Q: What does r2SCAN with HSE06 band edges give for a chlorine-for-sulfur substitution (ClS) in LiAg2PS4 in I-42m (Δμ at the growth limit of lowest defect ΔH_f)?
A: The formation energy (E_F = E_g/2) is 1.49 eV.

Q: What does r2SCAN+rVV10 with HSE06 band edges give for an antimony-site vacancy (VSb) in InSbS in C2/m (Δμ at the growth limit of lowest defect ΔH_f)?
A: The formation energy (E_F = E_g/2) is 1.45 eV.

Q: What does r2SCAN with HSE06 band edges give for a potassium-for-barium substitution (KBa) in BaGeTeO6 in P312 (Δμ at the growth limit of lowest defect ΔH_f)?
A: The formation energy (E_F = E_g/2) is 0.61 eV.

Q: What does r2SCAN with HSE06 band edges give for a vanadium-for-beryllium substitution in Be2TeS in I-42d (Δμ at the growth limit of lowest defect ΔH_f) (remark: further charges may be stable)?
A: The formation energy (E_F = E_g/2) is 1.30 eV.

Q: What does r2SCAN+rVV10 with HSE06 band edges give for Si on Ga's site in GaAlTe3 in Cc (in the growth that favours it most) (remark: further charges may be stable)?
A: The formation energy (E_F = E_g/2) is 0.84 eV.

Q: What does r2SCAN+rVV10 with HSE06 band edges give for F on Te's site in GaTeCl in Pnnm (in the growth that favours it most) (remark: further charges may be stable)?
A: The formation energy (E_F = E_g/2) is 1.75 eV.

Q: What does r2SCAN+rVV10 with HSE06 band edges give for antisite phosphorus on the selenium sublattice (PSe) in CdInPSe in R3m (Δμ at the growth limit of lowest defect ΔH_f)?
A: The formation energy (E_F = E_g/2) is 0.61 eV.

Task: estimate the r2SCAN+rVV10 with HSE06 band edges result for In on Mg's site in MgIn2SnAs4 in I-42m (in the growth that favours it most).
Answer: formation energy (E_F = E_g/2) -0.19 eV